First-principles data

Sr₁₀TeSSe₈ (No. 65)
functional: HSE06
mean atomic volume: 31 A^3/atom